Calculated properties

Crystal; Symmetry; Theory; Result
Y₂Sc₄S₉; P-3c1, #165; HSE06; calculated energy gap 2.86 eV
Fe₇Ir; P4/mmm, #123; r²SCAN; "resistivity–mean free path product along the worst axis 10.6 ×10⁻¹⁶ Ω m²; spin polarization P of the electric current 34 %"
YMnTe₃; P2₁/m, #11; r²SCAN+rVV10; "modulus of rigidity 24.2 GPa; modulus of elasticity 62.8 GPa; Poisson's ratio 0.30; mass per unit volume 6.21 g cm⁻³; bulk modulus −V(∂P/∂V) 50.5 GPa; elastic anisotropy index Aᵁ 0.21"
Y₆ScTe₈; Fm-3m, #225; r²SCAN+rVV10; "Im ε_inter at ħω = 3 eV 5.3; Im ε_inter at ħω = 5 eV 9.2"